First-principles data

With r2SCAN+rVV10, we obtain for Cs<sub>5</sub>TaO<sub>4</sub>Cl<sub>2</sub> (Amm2) a splitting of the top two valence bands of 0.00 eV. Calculations on Sc5Sb2 (Cmcm) with r2SCAN yield a number of interstitial electrons per formula unit of 0.24. Calculations on CaYb(CN2)Br2 (Cm) with r2SCAN yield an E<sub>f</sub> of -1.54 eV atom⁻¹. Calculations on Sr3ZnIn (Cmcm) with r2SCAN yield a V/N of 36.4 A^3/atom. Calculations on fcc palladium with rev-vdW-DF2 yield a magnetization M of 0.14 μB/atom. With r2SCAN+rVV10, we obtain for perrhenyl fluoride (P2/c) a m<sub>h</sub>* along [10−1] of 6.2 m0, a hole effective mass along the b axis of 29 m0 and a m*<sub>h</sub> (24° off [101]) of 34 m0. Calculations on amorphous SiO<sub>2</sub>/predominantly crystalline HfO<sub>2</sub> with an oxide layer of 75% titanium and 25% bismuth with r2SCAN (remark: a learned potential made the glass) yield a threshold-voltage change (ΔV<sub>TH</sub>) of -0.280 V, a thickness gain of 2.598 angstrom and an excess energy per cation over the crystalline oxide of -0.048 eV. Calculations on Sr<sub>7</sub>CaMn<sub>4</sub>Fe<sub>4</sub>O<sub>24</sub> (R3m) with HSE06 yield a calculated band gap in one spin channel of 2.05 eV. Calculations on K<sub>2</sub>LaP<sub>2</sub>S<sub>7</sub> (P2<sub>1</sub>/c) with r2SCAN+rVV10 shifted to the HSE06 gap yield a static refractive index n(0) of 2.15, an optical dielectric constant of 4.64, a 589 nm refractive index of 2.24, a birefringence in the long-wavelength limit of 0.102, a birefringence value (Δn) at λ = 589 nm of 0.120 and an Abbe no. of 18. Calculations on Sc2RuAu (P4/mmm) with r2SCAN yield a partial DOS of Sc 3d states at E<sub>F</sub> per eV and Sc atom of 0.44, a partial DOS of Ru 4d states at E<sub>F</sub> per eV and Ru atom of 0.44 and a partial DOS of Au 5d states at E<sub>F</sub> per eV and Au atom of 0.15. With r2SCAN, we obtain for barium calcium copper silicide (BaCaCu<sub>2</sub>Si<sub>2</sub>) (P-3m1) a small-sphere absorption in water over the 400–700 nm range of 36 μm²/μm³ and a small-sphere absorption in water over the 700–1350 nm range of 4.8 μm²/μm³. Calculations on InSbO<sub>3</sub> (R3m) with AM05 (remark: without LO-TO splitting) yield a highest-frequency Γ mode without LO–TO splitting of 656 cm⁻¹.